Simulation summary

We ran DFT (r2SCAN) on the (100) surface plane of BaMg2AuZn intermetallic (I4mm, no. 107) (4.5 Å film) and found that its workfunction is 2.6 eV.

We ran DFT (r2SCAN) on MgPd5P2 (magnesium palladium phosphide) (Immm, no. 71) and found that its Re(ε) at 633 nm is -4.9 and its dielectric loss factor ε″ at 633 nm wavelength is 15.